Computed values

Crystal, Space group, Method, Result
CoAl2, Fd-3m, DFT-r2SCAN, cell volume V (96 atoms) 1252 Å³
niobium arsenide (NbAs), No. 194, DFT-PBE, conventional cell volume (Z = 2) 71.78 Å³
Y6CP2Te3, No. 12, DFT-r2SCAN, unit-cell volume (24 atoms) 595.2 Å³
Pb3Ga5, No. 21, DFT-PBEsol, unit cell volume 370.6 Å³; number of atoms in the cell 16
FrK5I6, C2/m, r²SCAN+rVV10, unit cell volume (24 atoms) 1100 Å³
Fe2VAl, No. 123, DFT-r2SCAN, unit cell volume 45.36 Å³; number of atoms in the cell 4
Zr6C, No. 162, PET-OMAD-S (machine-learned potential), unit cell volume 141.4 Å³; number of formula units Z 1
NaAuCdS2, No. 156, DFT-PBEsol, unit-cell volume (5 atoms) 109.8 Å³
fluorite-type CrO2, Fm-3m, DFT-PBEsol, cell volume V 100.8 Å³; number of formula units Z 4
Sr3Nb2O8, No. 166, r²SCAN+rVV10, volume of the unit cell (hexagonal axes) 602.2 Å³; number of atoms in the cell 39; volume per atom 15.44 Å³
Mn2Hg3Se2Te3, No. 12, DFT-r2SCAN, unit cell volume (20 atoms) 521.0 Å³; volume per atom 26.05 Å³
β-V2O5, P21/m, rev-vdW-DF2, unit cell volume (Z = 2) 161.2 Å³; volume per atom 11.51 Å³